Calculated properties

PBEsol predicts that PdAl (space group P213) has a formation energy per atom of -0.9 eV atom⁻¹. Experiment gives PdAl (phase not stated) a formation enthalpy of -0.958 eV/atom. AM05+U gives cubic NiO₃Sr (remark: doubtful) an average volume per atom of 11 Å3/atom. HSE06 predicts that V3WC4 (space group P4/mmm) has an average volume per atom of 9 Å3/atom. PBEsol+DMFT gives the Mn-Co-Al compound Mn₄CoAl₅ (space group P4/mmm, No. 123) a largest paramagnetic-state d-shell local moment at long times of 2.563 μ_B and a maximum instantaneous local moment of a d shell of 2.967 μ_B. r²SCAN with spin–orbit coupling predicts that electrons in the conduction band of bismuth molybdenum oxide Bi₆MoO₁₂ (space group R3̄, No. 148) has a maximum S²σ/τ at room temperature of 14 ×10¹⁰ W/(m K² s), a maximum S²σ/τ at 600 K of 27 ×10¹⁰ W/(m K² s) and a maximum S²σ/τ at 900 K of 33 ×10¹⁰ W/(m K² s). r²SCAN+U gives CaCrO(PO4) (space group C2/c) an elastic tensor component C11 of 207 GPa, an elastic tensor component C12 of 70.6 GPa, an elastic tensor component C13 of 56.6 GPa, an elastic tensor component C22 of 315 GPa, an elastic tensor component C23 of 92.8 GPa and an elastic tensor component C33 of 222 GPa. r2SCAN predicts that NiCr3S6 (space group R-3) has a site-resolved magnetic moment (Ni) of -1.23 μ_B and a site-resolved magnetic moment (S) of -0.15 μ_B. r2SCAN gives the nickel zinc germanide Ni₂ZnGe (space group Fm3̄m, No. 225) a ħω_p of 7.0 eV, an RMS Fermi speed of 0.71 ×10⁶ m/s, a logarithmic average phonon frequency ω_log of 10 meV, an Allen–Dynes root-mean-square phonon frequency ω2 of 14 meV, an electron-phonon coupling constant λ times mean square phonon energy of 110 meV² and a phonon energy at 50% of the integrated e-ph coupling strength λ of 11 meV.